Formula & Space group & Functional & Result \\
\hline
barium hexafluorophosphate & Pa-3, No. 205 & r2SCAN+rVV10 & unit-cell volume 822.0 Å³; number of formula units Z 4; volume per atom 13.70 Å³ \\
Bi4Se5Te & C2/m, No. 12 & PET-OMat-S+D3(BJ) (machine-learned potential) & unit-cell volume 585.2 Å³; number of formula units Z 2; volume per atom 29.26 Å³ \\
NbPd2 & I4/mmm, No. 139 & r2SCAN+D3(BJ) & unit-cell volume 93.90 Å³; number of formula units Z 2 \\
Mg2InTaO6 & R3, No. 146 & HSE06 & unit-cell volume (hexagonal axes) 335.4 Å³; number of formula units Z 3; volume per atom 11.18 Å³ \\
Ba2Pd2SiGe5 & Amm2, No. 38 & LDA & unit-cell volume 406.5 Å³; number of atoms in the cell 20; volume per atom 20.32 Å³ \\
AuGeSb & P213, No. 198 & BEEF-vdW & unit-cell volume (Z = 4) 285.7 Å³ \\
PtHgF6 & R-3, No. 148 & PBEsol & unit-cell volume (hexagonal axes, Z = 3) 341.6 Å³; volume per atom 14.23 Å³ \\
CeAuAsO & P4/nmm & r²SCAN & unit-cell volume (8 atoms) 142.2 Å³ \\
Nb4W5 & I4/mmm, No. 139 & r2SCAN+D3(BJ)+SOC & unit-cell volume 296.6 Å³; number of formula units Z 2 \\
MoBeB2 & R-3m, No. 166 & PBE & unit-cell volume (hexagonal axes, 12 atoms) 101.5 Å³; volume per atom 8.460 Å³ \\
LiAgTa2Se6 & R3, No. 146 & r²SCAN & unit-cell volume (hexagonal axes, Z = 3) 682.6 Å³ \\
Zr4CdC3 & P63/mmc, No. 194 & PET-OMAD-S (machine-learned potential) & unit-cell volume 245.9 Å³; number of formula units Z 2 \\
Zr3W & Immm, No. 71 & r²SCAN & unit-cell volume 169.1 Å³; number of formula units Z 2; volume per atom 21.14 Å³ \\
Sc2InBN4 & P2/m & PET-OMat-S (machine-learned potential) & unit-cell volume 106.1 Å³; number of formula units Z 1; volume per atom 13.27 Å³ \\
Sc3Pd2Hg & P4/mmm, No. 123 & r²SCAN & unit-cell volume (6 atoms) 114.3 Å³ \\
Cu2Al2Se3S & C2, No. 5 & r2SCANh & unit-cell volume 331.8 Å³; number of formula units Z 2 \\